Calculated properties

cubic ScHfRhCo (F4̄3m, cubic), (110)-oriented surface, d_slab = 6.7 Å / HISS / degree of spin polarisation around EF: 2.71 % / largest atomic spin magnetic moment: 1.766 μB
tetragonal FeIr₂Al₃ (P4/mmm, tetragonal) / PBEsol / degree of spin polarisation around EF: -22.65 % / Voigt–Reuss–Hill shear modulus: 137.1 GPa / Young's modulus (Voigt–Reuss–Hill average): 343.6 GPa / C11: 401.8 GPa / C12: 145.3 GPa / C13: 148.1 GPa
WCrO4 (Cmmm), (010) surface, 13.4 Å film / HSE06 (remark: not the ground state; doubtful) / degree of spin polarisation around EF: 75.19 %
tetragonal Eu₄Sb₂O (I4/mmm, tetragonal), under biaxial strain of +2.4% in the (001) plane, other dimensions fixed / r2SCAN / degree of spin polarisation around EF: 98.96 % / largest atomic spin magnetic moment: 6.583 μB
cubic Rh₇Ni (Fm3̄m, cubic), neutral point defect v_{Ni}, 32-atom supercell / LDA (remark: doubtful: the smearing may have much effect on the result) / degree of spin polarisation around EF: -0.76 % / cell spin magnetic moment: 1.857 μB / largest atomic spin magnetic moment: 0.242 μB
hexagonal Sc₃Ir₂CoSn₃ (P6̄2m, hexagonal), point defect Nb_{Sc}, substitution level 1/9 / HSE03 / degree of spin polarisation around EF: 28.44 %
cubic Ba₂TiTaO₆ (Fm3̄m, cubic), point defect Mo_{Ta}, substitution level 1/4 / HSE06 (remark: doubtful) / degree of spin polarisation around EF: 90.82 % / cell spin magnetic moment: 5 μB
rhombohedral Rb₂MoWCl₁₂ (R3̄m, rhombohedral), under biaxial strain of +4.5% in the (0001) plane, other dimensions fixed / PBEsol / degree of spin polarisation around EF: 67.48 % / largest atomic spin magnetic moment: 1.069 μB / strain-induced change in total energy: 4.996 meV/atom / average in-plane stress (tensile positive): 0.612 GPa